Calculated properties

compound; space group; theory; unit-cell volume [Å³]; number of atoms in the cell
BaLaAl4H; #156; r²SCAN; 168.7; 7